Computed values

[rSCAN] Al4Se3SCl4 [P3m1]: electron effective mass = 0.34 m_0
[BEEF-vdW] SrMgTaPt2 [I-4m2]: calculated Eg = 0.00 eV
[HSE06 + SOC] PdSb2 [Pa-3], p-type transport: S (900 K, doping 1e+18 cm⁻³) = 30 μV K⁻¹, S (900 K, doping 1e+19 cm⁻³) = 30 μV K⁻¹, S (900 K, doping 1e+20 cm⁻³) = 31 μV K⁻¹, S (900 K, doping 1e+21 cm⁻³) = 33 μV K⁻¹
[r²SCAN+rVV10] cubic Cu(100)/cubic MgTe2(100) interface: shortest interatomic distance across the interface = 2.52 Å, interfacial dipole shift = 0.00777 eV
[HSE] Al11O15N [P1], C on the O site, Wyckoff position 1a (0.78, 0.74, 0.99): (1+/0) CTL above the VBM = 2.21 eV, donor ionization energy (1+/0) = 3.75 eV, acceptor ionization energy (0/1-) = 2.64 eV, (0/1-) CTL below the CBM = 3.32 eV, (1-/2-) CTL above the VBM = 3.59 eV, (1-/2-) CTL below the CBM = 2.36 eV
[r²SCAN] Ta2Ni3Pd4 [C2/m]: density of states at the Fermi energy including spin-orbit interaction = 0.56 per eV per atom
[r²SCAN+rVV10] BaSiAs2 [I-42d], T = 300 K: frequency at which the normalised accumulated lattice thermal conductivity reaches 50% = 46 cm-1, frequency at which the normalised accumulated lattice thermal conductivity reaches 90% = 142 cm-1
[WC] SrSnSe2 [P4/mmm]: mean atomic volume = 28.1 A^3/atom
[HSE] fluorite-type LuH2 [Fm-3m]: Debye temperature = 396 K [observed: Debye temperature = 361 K]
[r²SCAN] Ag6Mo10O33 [P-1], structure from r2SCAN with the rVV10 vdW correction (remark: of the electrons alone, at long wavelengths): RI = 2.28, birefringence Δn = 0.170
[r²SCAN+rVV10] C4H7NO4 [P21]: 2p orbital population per N atom (occupied states) = 4.0, centre of gravity of the occupied N 2p states with respect to the top of the valence band = -6.82 eV
[r²SCAN+U] In3CrO6 [Ia-3]: incompressibility = 179 GPa
[r²SCAN+rVV10 with HSE06 band edges] F-43m ZnSe(110) on I-42d ZnSnP2(110) (remark: not checked against measurements): valence band offset Ev(film) − Ev(substrate) = -0.53 eV, conduction band offset Ec(film) − Ec(substrate) = 0.09 eV
[r²SCANh] ScSbS3 [Pnma]: low-frequency dielectric constant = 23.9
[r²SCAN+rVV10 shifted to the HSE06 gap] As2Se3 [R-3m]: calculated blueshift of the absorption onset from the bandgap = 0.17 eV, optical absorption edge at 10 μm⁻¹ (direct transitions only) = 1.26 eV, 589 nm absorption coefficient due to k-conserving transitions = 71 per μm, photovoltaic efficiency limit of a 0.5 μm film from direct optical transitions = 24.1 %
[r²SCAN] MgPt2 [C2/m]: CIE 1976 lightness = 80, CIELAB a* (+ red, − green) = 2, b* coordinate in CIELAB colour space = 0.00, metric chroma C*ab = 2
[r²SCAN] Nb3SnH2 [Ama2]: absorption cross section per unit volume of a small sphere in water from 400 to 700 nm = 11 μm²/μm³, absorption cross section per unit volume of a small sphere in water from 700 to 1350 nm = 4.1 μm²/μm³
[r²SCAN, with independent particles] Sc4Pb2C [I4/mmm]: film extinction coefficient at 193 nm = 2.15, thin-film refractive index (n) at λ = 193 nm = 0.92
[GGA-PBEsol] ordered Hg0.6Zn0.4Se [Cm], uniaxially strained by +1% along [100]: mean atomic volume = 26.2 A^3/atom
[r²SCAN] SnO(SeO3) [Ima2], T = 300 K: median phonon group velocity (heat-carrying modes, κ_max direction) = 2.2 km s⁻¹
[r²SCAN] LiSr3IrO6 [C2/c], (0 1 0) surface plane, terminated by 2 Sr, with 2 O beneath, from the bulk band edges: surface electron affinity = 2.11 eV
[DFT-LDA] MoNb9 [P4/mmm]: electronic density of states near the Fermi level (within about 0.2 eV) = 1.377 states/eV per atom
[HSE] Ca3GeBr8 [R-3m]: calculated min. direct gap = 4.36 eV, calculated energy gap including spin-orbit interaction = 4.03 eV
[r²SCAN] CoIr2Te6 [C2/m]: magnitude of ms(Co) with SOC = 0.91 Bohr magnetons, total ms (with SOC) = 0.58 μB per formula unit
[r²SCAN+rVV10] NaGeTe2 [P2/c], (1 0 0) surface plane: surface ionization energy = 4.15 eV
[PET-MAD-S 1.6+D3(BJ) (machine-learned potential)] cubic RbCdF3: E_form = -2.76 eV atom⁻¹
[r²SCAN+rVV10] chalcopyrite LiInSe2 [I-42d]: mean force-constant self-term for Li = 46 N/m, mean force-constant self-term for In = 146 N/m, mean force-constant self-term for Se = 113 N/m
[r²SCAN] CdRh2S4 [Fd-3m]: E_form = -0.69 eV atom⁻¹
[r²SCAN] Ca3Y3AgS8 [R-3m]: high-frequency edge of the phonon DOS = 344 cm-1, highest LO phonon frequency at Γ = 344 cm-1, phonon band center = 179 cm-1, TD derived from the average phonon frequency = 344 K, largest gap in the phonon spectrum = 0 cm-1, ZPE = 33.4 meV atom⁻¹
[HSE] ordered Hf0.5Zr0.5O2 [Pc], Sc-La pair (Sc_Hf–La_Zr), atomically ordered alloy (remark: the host may rearrange around La_Zr–Sc_Hf(+2); the host may rearrange around La_Zr(+2); the host may rearrange around Sc_Hf(+1)): Eb (isolated defects minus complex) for Fermi level at the host's own trapped hole's level = 0.92 eV
[r²SCAN] NaTm(SO4)2 [P21/m]: high-frequency edge of the phonon DOS = 1315 cm-1, highest LO phonon frequency at Γ = 1315 cm-1, phonon band center = 486 cm-1, TD derived from the average phonon frequency = 932 K, largest gap in the phonon spectrum = 301 cm-1, ZPE = 90.3 meV atom⁻¹
[r²SCAN+U] AgFe(SO4)2 [C2/m]: E_form = -1.45 eV atom⁻¹